PBEsol, with HSE06's band energies gives monoclinic zinc diarsenide an acoustic-phonon share of the inverse hole mobility 1/μ$_h$ (nearest 5%) of 5 %, a hole transport relaxation time τ$_h$ of 32 fs, a full-matrix-element hole mobility along the axis where it is largest of 370 cm²/Vs, a magnitude of the Seebeck coefficient at a hole concentration of 10¹⁸ cm⁻³ in that model of 450 μV/K, a valence-band DOS mass m*$_{DOS}$ based on HSE06 band energies of 0.85 m_0 and a p-type weighted mobility μ$_p$(m$_d$*/m$_0$)^(3/2) of 120 cm²/Vs.